Simulation summary

With r2SCAN+rVV10, we obtain for Pb3CdSe4 (R-3m) a highest AO figure of merit for longitudinal acoustic waves of 200.32 10⁻¹⁵ s³/kg, a Brillouin figure (n⁷p²/ρv)_max of 8836.7 10⁻⁹ m² s/kg, a mean refractive index change per unit pressure of 29.48 10⁻³ per GPa and a highest photoelastic stress coefficient of 96.42 per TPa.
Calculations on NaZn2InTe4 (I-42m) with r2SCAN+rVV10 yield a highest AO figure of merit for longitudinal acoustic waves of 36.91 10⁻¹⁵ s³/kg, a Brillouin figure (n⁷p²/ρv)_max of 12.6 10⁻⁹ m² s/kg, a mean refractive index change per unit pressure of -4.58 10⁻³ per GPa and a highest photoelastic stress coefficient of 55.9 per TPa.